Computed values

HSE06 gives Mg6ZnAlSbTe7 (Pmn21) a complexity factor of the holes in HSE06 of 1.1, a hole mass in HSE06, in the lightest direction of 0.29 mₑ, an assured complexity factor of the holes in HSE06 of 1.1 and an assured density-of-states mass of the holes in HSE06 of 0.56 mₑ.
r2SCAN gives Ti4GaSn (C2/m) an absorption of a small sphere in water (400 to 700 nm) of 12 μm²/μm³ and an absorption of a small sphere in water (700 to 1350 nm) of 4.4 μm²/μm³.